Q: What does PBEsol give for HfZrO4 (Pban)?
A: The cell volume V (12 atoms) is 131.3 Å³.

Q: What does r2SCAN give for Ca$_{2}$Pd$_{3}$ (Cmce)?
A: The cell volume V is 422.2 Å³, the number of formula units Z is 4 and the volume per atom is 21.11 Å³.

Task: estimate the r2SCAN result for Sn2Ge5C (P1).
Answer: cell volume V 177.8 Å³ and number of atoms in the cell 8

Task: estimate the SevenNet-l3i5 (machine-learned potential) result for WGeTa (I4mm).
Answer: cell volume V 98.61 Å³ and number of atoms in the cell 6

Task: estimate the r2SCAN+U result for K2Mo3O10 (C2/c).
Answer: cell volume V (Z = 4) 978.6 Å³

Q: What does r2SCAN+rVV10 give for Co2WSi2 (Fmmm)?
A: The cell volume V is 240.8 Å³ and the number of atoms in the cell is 20.

Q: What does r2SCAN+U give for YCr4Cm3O12 (Pm)?
A: The cell volume V is 227.2 Å³ and the number of atoms in the cell is 20.

Q: What does r2SCAN give for HfCoRhSn (F$\bar{4}$3m)?
A: The cell volume V is 259.0 Å³ and the number of formula units Z is 4.